DFT results

hexagonal Zr₂Sb (P6̄2m, No. 189)
functional: r2SCAN meta-GGA
4d orbital population per Zr atom (occupied states): 3.2
occupied Zr 4d band center relative to the Fermi level: -2.09 eV
5s orbital population per Sb atom (occupied states): 1.4
occupied Sb 5s band center relative to the Fermi level: -10.65 eV
5p orbital population per Sb atom (occupied states): 3.6
occupied Sb 5p band center relative to the Fermi level: -4.07 eV

triclinic CsPd₁₄AgBS₂ (P1, No. 1)
functional: RPBE
remark: on (001)
E_pzc from RPBE: -1.78 V
double-layer capacitance (RPBE): 10.4 μF/cm²

tetragonal Gd₃S₂F₄ (I4/mmm, No. 139), -1.5% uniaxial strain along [001]
functional: HSE06 hybrid DFT
net spin moment: 2.34 μB/atom

orthorhombic ZrPdSn (Pnma, No. 62)
functional: HSE06 hybrid DFT
calculated electronic band gap Eg with SOC included: 0.00 eV

rhombohedral MgNi₃ (R3̄m, No. 166)
functional: r2SCAN meta-GGA
rigidity modulus: 68.7 GPa
Young's modulus of elasticity: 178 GPa
Poisson's coefficient ν: 0.30
mass density: 6.62 g/cc
modulus of hydrostatic compression: 146 GPa
universal anisotropic index: 0.26

triclinic SrVMoO₆ (P1, No. 1), at 600 K
functional: r²SCAN+U
wavenumber below which vibrational modes carry 50% of the heat current: 57 1/cm
wavenumber below which vibrational modes carry 90% of the heat current: 219 1/cm

orthorhombic PbSi₇C₂Ge₆ (Imm2, No. 44), +1.6% uniaxial strain along [001]
functional: MACE-MPA-0 (machine-learned potential)
remark: without LO-TO splitting
highest Γ-point phonon frequency: 478 1/cm

monoclinic Ag₃RhCl₂F₆ (C2/m, No. 12)
functional: r2SCAN meta-GGA
Curie point: 51 K
TMF: 66 K
Curie-Weiss temperature θCW: 66 K
spin-wave bandwidth: 39 meV

orthorhombic Li₃CuI₄ (Amm2, No. 38)
functional: PET-OMat-S (machine-learned potential)
lowest optical phonon frequency at Γ (imaginary shown as negative): 29.09 1/cm

monoclinic Mn₃V(PO₄)₄ (Pm, No. 6)
functional: r²SCAN+U
net spin moment: 0.25 μB/atom

tetragonal RhCu₈ (I4/mmm, No. 139), (411)-oriented surface
functional: r2SCAN meta-GGA
surface energy σ: 1.80 J m-2

orthorhombic Ba₂In₂O₅ (Ima2, No. 46), -2% uniaxial strain along [010]
functional: r2SCAN meta-GGA
me*: 0.28 m_0

Ag2Al2SSe3 (C2)
functional: HSE06 hybrid DFT
calculated direct gap Eg,dir: 2.512 eV

SrLa4Si3O13 (P63)
functional: r2SCAN meta-GGA
εs: 15.4

monoclinic CoPdO₄ (P2₁/c, No. 14)
functional: HSE06 hybrid DFT
maximum absolute local magnetic moment on Co (atomic-sphere integration): 0.92 μ_B

SrVF6 (R-3m), +1% biaxial strain in the (11-20) plane
functional: LDA+U
largest local spin magnetic moment μ_spin: 0.938 μ_B